- Gd2NCl2 (P-3m1): r2SCAN+rVV10 (remark: the magnetic order is undecided) total spin moment per formula unit 14.6 μB
- C15 Cr2Hf: OFR2 magnetic moment per formula unit 0.00 μB
- HfCd2PbO6 (P21/c): r2SCAN net magnetisation per formula unit 0.00 Bohr magnetons
- WMo3Se8 (P-6m2): rev-vdW-DF2 magnetic moment 0.00 μB per formula unit
- CuTbGe (P63mc): r2SCAN (remark: other calculations of this phase find no net moment) magnetic moment 6.04 μB per formula unit
- Al6Co5Pt (Cmmm): LDA net moment per formula unit 0.83 μB
- TiK4O4 (P-421c): r2SCAN total magnetic moment per formula unit 0.00 μB
- Sc3Si4Bi3 (Pmm2): r2SCAN+rVV10 net magnetisation per formula unit 0.00 Bohr magnetons
- NbO2F (niobium dioxide fluoride) (C2/c): r2SCAN total spin moment 0.00 μB per formula unit
- Sc6SbS4 (Cmcm): r2SCAN total magnetic moment 0.00 μB per formula unit
- ZrRb2As2 (Ibam): HSE06 net moment 0.00 μB/formula unit
- NaYVO4 (I4mm): PBE (remark: another spin order may be lower) total magnetic moment per formula unit 0.82 μB
- TlZr2 (I4/mcm): r2SCAN net moment 0.00 μB/formula unit
- TiLa3O6 (P-62m): r2SCAN (remark: another spin order may be lower) total magnetic moment per formula unit 0.77 μB
- Ca3ErO4 (Pm-3m): r2SCAN (remark: 4f moments left out) total spin moment per formula unit 0.00 μB
- Nb8Ba5K2O26 (Immm): r2SCAN total magnetic moment 0.00 μB/formula unit